Computed values

compound & space group & theory & remark & formation enthalpy [eV per atom] \\
\hline
IrNiRu₄Ta₂ & P4/mmm & r2SCAN & - & -0.35 \\
AgSbSe₃ & C2/m & vdW-DF3-opt1 & doubtful: it includes the strain energy of another functional's geometry & -0.08 \\
AcTl₂K₃O₆ & C2/m & r2SCAN & - & -1.67 \\
BiRbGeS₄ & P2₁/c & r2SCAN+rVV10 & - & -0.77 \\